DFT results

| Formula | Space group | System | Method | Remark | Result |
|---|---|---|---|---|---|
| a-SbTeSe (atomic ratio Sb:Te:Se = 42:23:35) | - | - | r²SCAN+rVV10 | a learned potential made the glass; this method failed its lab check; its conductivities tend to be low | Allen–Feldman κ at 100 K 0.156 W m-1 K-1; Allen–Feldman κ at 150 K 0.165 W m-1 K-1; Allen–Feldman κ at 200 K 0.168 W m-1 K-1; Allen–Feldman κ at 250 K 0.170 W m-1 K-1; Allen–Feldman κ at 400 K 0.172 W m-1 K-1; Allen–Feldman κ at 500 K 0.172 W m-1 K-1 |
| junction between Ca0.5Pb0.5HfO3 and SrZr0.75Hf0.25O3, strained to Ca0.5Pb0.5HfO3 (001) | - | - | a dielectric-dependent hybrid + spin-orbit coupling | this method failed a lab check: barrier for electrons | conduction-band offset (second layer minus the first layer) 0.150 eV |
| PSF3 | Pmn21, no. 31 | at 6 GPa | r²SCAN+D3(BJ) | - | electron effective mass m* 0.68 m₀ |
| a-Ta–Y–O (23.8 at.% Ta, 6.7 at.% Y and 69.5 at.% O) | - | - | r²SCAN+rVV10 | a learned potential made the glass | ⟨Z*⟩ of O -2.47 e; ⟨Z*⟩ of Ta 6.03 e; ⟨Z*⟩ of Y 4.14 e |
| Rb2Na(O2)4 | C2/m, no. 12 | - | r²SCAN | - | reflectance (λ = 450 nm) 3 %; reflectance (λ = 550 nm) 2 %; reflectance (λ = 633 nm) 1 %; reflectance (λ = 650 nm) 1 % |
| HgTiVI6 | P312, no. 149 | - | r²SCAN+U+rVV10 shifted to the HSE06 gap | - | n(0) 2.71; ε_∞ 7.36; optical constant n at 589 nm 2.98; Δn (long-wavelength limit) 0.056; refractive-index anisotropy at 589 nm 0.201; direct optical absorption onset E_onset at 1 μm⁻¹ 1.00 eV |
| Ba3In2P4 | C2/c, no. 15 | Cr substitutional on In (Cr_In) | r²SCAN+rVV10 with HSE06 band edges | - | emission FWHM at 300 K for hole capture in charge state -1 0.33 eV |
| LiLaPt2O4 | P42/mmc, no. 131 | temperature: 300 | r²SCAN | - | lattice contribution to the c-axis thermal conductivity at 300 K from Boltzmann transport theory at the r2SCAN level 16.01 W m-1 K-1 |